Simulation summary

| Formula | Method | Interface energy [J/m²] |
|---|---|---|
| W/CdSe(000-1) interface | r2SCAN | 1.75 |
| VIr3/GaAs(100) interface | r2SCAN | 1.13 |
| ScIr on InGaAs2(001) | r2SCAN | 0.43 |
| Ti5Si3/6H-SiC(0001) interface | r2SCAN | 2.26 |
| La on Ge(111) | r2SCAN | -2.80 |
| ScPd3/diamond(100) interface | r2SCAN | 4.26 |
| YGe/H-terminated diamond(100) interface | r2SCAN | 1.07 |
| C49-TiSi2/AlAs(001) interface | r2SCAN | 0.81 |
| LaS/Si(100) interface | r2SCAN | 1.05 |
| ScIn3/AlN(10-10) interface | r2SCAN | 1.76 |
| ZrNi3 on Ge(111) | r2SCAN | 0.64 |
| NbRh3 on InAlAs2(001) | r2SCAN | 0.79 |